Calculated properties

Na$_{2}$FeO$_{3}$ (Fddd)
functional: r²SCAN+U
cell volume: 1026 Å³
number of atoms in the cell: 96